Ba₂ZnGaN (barium zinc gallium nitride) in P2₁/m, #11 by r²SCAN+rVV10 => resistivity times mean free path along worst axis 350 ×10⁻¹⁶ Ω m²
Mn₂CoRhAs₂ (manganese cobalt rhodium arsenide) in Pm, #6 by r²SCAN => resistivity times mean free path along worst axis 44.1 ×10⁻¹⁶ Ω m², spin polarisation of current 29 %
YCu₂Al₉ intermetallic in I4₁/amd, #141 by r²SCAN => resistivity times mean free path along worst axis 17.9 ×10⁻¹⁶ Ω m²
CaIrSiN in P4/nmm by r²SCAN => resistivity times mean free path along worst axis 145 ×10⁻¹⁶ Ω m²
NiBi₄ intermetallic in P4/nbm, #125 by r²SCAN+rVV10 => resistivity times mean free path along worst axis 17.1 ×10⁻¹⁶ Ω m²
TiRh₆In₅ intermetallic in Cmmm, #65 by r²SCAN => resistivity times mean free path along worst axis 35.0 ×10⁻¹⁶ Ω m²
BaIrZnAl₂ intermetallic in P4/mmm, #123 by r²SCAN => resistivity times mean free path along worst axis 29.8 ×10⁻¹⁶ Ω m², spin polarisation of current 15 %
La₂Pt₂Te (lanthanum platinum telluride) in I4/mmm, #139 by r²SCAN+rVV10 => resistivity times mean free path along worst axis 49.6 ×10⁻¹⁶ Ω m²
Mg₂In₈Bi intermetallic in P4/mmm, #123 by r²SCAN => resistivity times mean free path along worst axis 13.0 ×10⁻¹⁶ Ω m²
TiNi₃Zn₂ intermetallic in P3̄m1, #164 by r²SCAN => resistivity times mean free path along worst axis 26.7 ×10⁻¹⁶ Ω m², spin polarisation of current -8 %
Sc3Rh5Pd2P2 in I4/mmm by r²SCAN => resistivity times mean free path along worst axis 25.5 ×10⁻¹⁶ Ω m²
YCuGa₄ intermetallic in Cmcm, #63 by r²SCAN => resistivity times mean free path along worst axis 20.2 ×10⁻¹⁶ Ω m²